When Ti2SnO6 in P-31m is calculated with TASK, the calculated energy difference ΔE_g between the smallest direct and fundamental band gaps in TASK is 0.44 eV.

When AgHgZnInS4 in I-4 is calculated with TASK, the calculated energy difference ΔE_g between the smallest direct and fundamental band gaps in TASK is 0.00 eV.

When pyrochlore La2Hf2O7 is calculated with TASK, the calculated energy difference ΔE_g between the smallest direct and fundamental band gaps in TASK is 0.05 eV.

When Zn3SiO5 in P2_1 is calculated with TASK, the calculated energy difference ΔE_g between the smallest direct and fundamental band gaps in TASK is 0.00 eV.

When double perovskite Cs2AgGaBr6 in Fm-3m is calculated with TASK, the calculated energy difference ΔE_g between the smallest direct and fundamental band gaps in TASK is 0.00 eV.

When Mg4Se3S in P6_3/mmc is calculated with TASK, the calculated energy difference ΔE_g between the smallest direct and fundamental band gaps in TASK is 0.00 eV.

When LiZnAlS3 in Cc is calculated with TASK, the calculated energy difference ΔE_g between the smallest direct and fundamental band gaps in TASK is 0.13 eV.